Calculated properties

- Ba1 Bi2 Ca1 Li2 (C2/m): MS-PBEl unit-cell volume (12 atoms) 359.2 Å³, volume per atom 29.94 Å³
- Ba2 In2 Se5 (Pbca): HSE06+D3 unit cell volume 2113 Å³, number of formula units Z 8
- Mg6Bi3Sb (Cm): GGA-PBEsol volume of the conventional unit cell 541.7 Å³, number of formula units Z 2, volume per atom 27.08 Å³
- Au1 Cu4 Ni1 Sn2 (Amm2): SevenNet-0 (machine-learned potential) cell volume 240.4 Å³, number of formula units Z 2
- dicalcium cuprate (Immm): AM05 volume of the conventional unit cell 147.5 Å³, number of formula units Z 2
- Co1 P1 Th1 (I4<sub>1</sub>md): r²SCAN cell volume (12 atoms) 216.2 Å³
- La3 Na1 S7 Sn1 (P6<sub>3</sub>): r2SCANh unit cell volume 573.4 Å³, number of formula units Z 2
- GaY3N4 (P3m1): vdW-DF-cx (remark: doubtful: it relaxed to a cell whose proportions differ from the given one's by over 8%) conventional cell volume (Z = 1) 128.8 Å³
- spinel CdIn2O4 (Fd-3m): r²SCAN volume of the conventional unit cell (Z = 8) 785.1 Å³, volume per atom 14.02 Å³
- magnesium oxide (F-43m): SCAN volume of the conventional unit cell (8 atoms) 93.97 Å³
- Cl2 Cs1 Rb1 (Fm-3m): GGA-PBE cell volume V 557.8 Å³, number of formula units Z 4
- hcp tin: AM05 volume of the conventional unit cell (2 atoms) 53.80 Å³, volume per atom 26.90 Å³
- Ge1 N8 Si5 (R-3m): PET-OMAD-S (machine-learned potential) cell volume (hexagonal axes, 42 atoms) 360.0 Å³
- Ba2 O6 Sn1 Zr1 (P4/mmm): MACE-MPA-0+D3(BJ) (machine-learned potential) volume of the conventional unit cell 147.7 Å³, number of formula units Z 1, volume per atom 14.77 Å³
- Ag2 Ce1 Ga2 (I4/mmm): GGA-PBEsol cell volume V (10 atoms) 195.7 Å³
- At1 In1 O1 (Pmmn): r2SCAN+rVV10 unit cell volume 151.0 Å³, number of formula units Z 2, volume per atom 25.17 Å³
- Al2 As3 Bi1 In2 (R3m): GGA-PBEsol cell volume (hexagonal axes) 661.1 Å³, number of atoms in the cell 24, volume per atom 27.55 Å³
- La1 Nb1 O6 Pt1 (Pc): r²SCAN unit cell volume 927.4 Å³, number of atoms in the cell 72
- Al2 In1 Sb3 (I-4m2): r²SCAN volume of the unit cell (12 atoms) 375.7 Å³, volume per atom 31.31 Å³
- As3 Cu2 O12 Zn3 (P-1): r2SCAN+U cell volume V (40 atoms) 536.4 Å³, volume per atom 13.41 Å³
- NdCu2Zn9 (I41/amd): r²SCAN cell volume V 720.0 Å³, number of formula units Z 4, volume per atom 15.00 Å³
- Ac3 Lu1 O6 (Cm): GGA-PBEsol unit cell volume 336.1 Å³, number of atoms in the cell 20
- Al1 Ga3 P4 (Cm): LDA volume of the unit cell 314.9 Å³, number of formula units Z 2
- Al2 B1 P3 (P3m1): rSCAN cell volume 105.4 Å³, number of atoms in the cell 6